Task: estimate the r²SCAN+U result for monoclinic hafnium vanadium oxide HfVO4 [P2/c, #13].
Answer: abs(m_spin) on V (SOC) 0.78 μ_B

Task: estimate the r²SCAN+rVV10 result for orthorhombic Au2SiS3 [Pnnm, #58].
Answer: energy above the convex hull 60 meV per atom, cohesive energy Ec 3.96 eV per atom, density 6.38 g/cm³ and E_form (SOC) -0.331 eV per atom

Task: estimate the r²SCAN+rVV10 shifted to the HSE06 gap result for triclinic Cd(CH4N2S)2(SCN)2 [P-1, #2].
Answer: static index of refraction (electronic only) 1.90, high-frequency dielectric constant 3.62, refractive index at 589 nm 1.96, long-wavelength birefringence 0.467, optical anisotropy Δn (589 nm) 0.516 and νd 24

Task: estimate the r2SCAN result for tetragonal Sr-Pt-Zn-Al compound Sr2PtZn3Al4 [P-4m2, #115].
Answer: DOS at the Fermi level (SOC included) 0.43 per eV per atom

Q: What does r2SCAN give for Mg4Pd2Zn [P4/mmm]?
A: The DOS at the Fermi level is 0.30 per eV per atom.

Task: estimate the r2SCAN result for cubic Sc-Mg-Ag compound ScMgAg2 [Fm-3m, #225].
Answer: shear modulus μ 32.0 GPa, Young's modulus 84.9 GPa, lateral contraction ratio ν 0.33, density 6.26 g/cm³, incompressibility K 80.9 GPa and universal anisotropy 1.3

Task: estimate the r2SCAN result for MgZn2-type HoRe2 (remark: without LO-TO splitting).
Answer: top zone-centre optical mode 222 cm-1

Task: estimate the r2SCAN result for trigonal Sr-Ir-Zn compound Sr2IrZn6 [P-3m1, #164].
Answer: unscreened free-carrier plasma energy ħω_p 4.26 eV, minimum unscreened plasma energy over polarizations 4.16 eV, lowest plasmon frequency 11.42 eV, LSPR quality factor −ε′/ε″ (λ = 633 nm) 0.39, solar absorptance of an opaque sample 33 % and T_lum (film thickness 10 nm) 27 %

Task: estimate the r²SCAN+U result for monoclinic barium nickel iridium oxide Ba2NiIr3O12 [C2/m, #12].
Answer: formation energy per atom -1.42 eV per atom

Task: estimate the r²SCAN+rVV10 result for SiAsS [P-1] (at 300 K).
Answer: median velocity of phonons carrying heat along the worst-conducting direction 1.1 km/s and median relaxation time of heat-carrying phonons along the lowest-κ direction 20 ps

Task: estimate the r2SCAN result for orthorhombic W-Rh-Ir compound W3Rh2Ir3 [Immm, #71].
Answer: ρ × λ (worst axis) 18.5 ×10⁻¹⁶ Ω m²

Task: estimate the r²SCAN+rVV10 result for monolayer PdSe2 on PtTe.
Answer: unrelaxed work of adhesion 0.333 J/m2, equilibrium interlayer distance deq 3.14 Å, WF of the contact 4.77 eV and vacuum level (VL) shift due to the added sheet 0.133 eV

Q: What does r²SCAN+rVV10 with HSE06 band edges give for the point defect Vac_Te in tetragonal ordered ZnTe0.5Se0.5 [I-42d, #122]?
A: The zero-phonon line (ZPL) for hole capture at q = +1 is 1.47 eV, the lattice relaxation energy for hole capture by the +1 charge state is 0.99 eV, the average phonon energy for hole capture in charge state +1 is 13 meV, the Huang–Rhys factor S (lower bound, hole capture, q = +1) is 75.8 and the classical barrier for nonradiative hole capture in charge state +1 is 0.06 eV.

Task: estimate the r2SCAN result for Ta6CrRu [I4/mmm].
Answer: formation energy per atom -0.14 eV per atom

Q: What does G0W0+BSE give for hexagonal MgCN2 [P63/mmc, #194] (+6.75% shear strain between [1-100] and [0001])?
A: The ground-state direct-exciton binding energy is 1.258 eV and the 589 nm refractive index with excitonic contributions included is 1.828.

Q: What does r²SCAN+rVV10 give for monoclinic bismuth magnesium telluride Bi2Mg10Te7 [C2, #5]?
A: The density is 4.13 g/cm³, the decomposition energy ΔEd (compound minus competing phases) is 36 meV per atom and the cohesive energy Ec is 2.95 eV per atom.

Q: What does r²SCAN+rVV10 give for monoclinic lithium silver chloride LiAgCl4 [C2/c, #15]?
A: The Vzz at the Li nucleus is 0.015 ×10²¹ V/m², the asymmetry parameter of the electric field gradient at Li is 0.15, the magnitude of the Li quadrupole coupling constant is 0.015 MHz, the highest Li NQR frequency is 0.007 MHz, the Vzz at the Ag nucleus is -10.7 ×10²¹ V/m² and the asymmetry parameter of the electric field gradient at Ag is 0.03.

Q: What does the study of a defect in HSE06 (with r²SCAN's lattice and size correction) give for the point defect Ag_Sr in monoclinic barium strontium oxide BaSr5O6 [C2/m, #12]?
A: The donor ionisation energy EC − ED calculated with HSE06 is 3.95 eV, the defect acceptor charge transition level (CTL) relative to EV from the HSE06 hybrid functional is 1.08 eV and the deepest defect level from the nearest band edge (HSE06) is 1.08 eV.

Task: estimate the HSE06 with spin–orbit coupling result for hole carriers in orthorhombic magnesium tantalum nitride Mg2TaN3 [Cmc21, #36].
Answer: S at carrier concentration 1e+18 cm⁻³ and T = 300 K 686 μV K⁻¹, S at carrier concentration 1e+19 cm⁻³ and T = 300 K 488 μV K⁻¹, S at carrier concentration 1e+20 cm⁻³ and T = 300 K 292 μV K⁻¹ and S at carrier concentration 1e+21 cm⁻³ and T = 300 K 117 μV K⁻¹

Task: estimate the r2SCAN result for rhombohedral Sr-Ag-In compound Sr2Ag16In [R3m, #160].
Answer: mean atomic volume 20.3 Å^3/atom

Q: What does HSE06 with spin–orbit coupling give for holes in SrSnGeO5 [C2/c]?
A: The S at carrier concentration 1e+18 cm⁻³ and T = 900 K is 786 μV K⁻¹, the S at carrier concentration 1e+19 cm⁻³ and T = 900 K is 588 μV K⁻¹, the S at carrier concentration 1e+20 cm⁻³ and T = 900 K is 389 μV K⁻¹ and the S at carrier concentration 1e+21 cm⁻³ and T = 900 K is 188 μV K⁻¹.

Task: estimate the HSE06 result for monoclinic thorium tantalum oxide ThTa2O7 [C2/m, #12].
Answer: calculated direct gap Eg^dir 4.27 eV, calculated band gap with SOC 4.26 eV and calculated minimum direct band gap with spin-orbit coupling 4.26 eV

Task: estimate the r2SCAN result for tetragonal Y-Cu-In compound YCu4In6 [I-42m, #121].
Answer: ρ × λ (worst axis) 26.0 ×10⁻¹⁶ Ω m²

Q: What does r2SCAN give for albite (NaAlSi3O8)?
A: The frequency of the strongest IR mode is 978 cm-1, the intensity of the strongest IR band is 1683 km/mol, the sum of infrared (IR) band intensities is 8827 km/mol and the highest infrared-active longitudinal optical mode frequency is 1227 cm-1.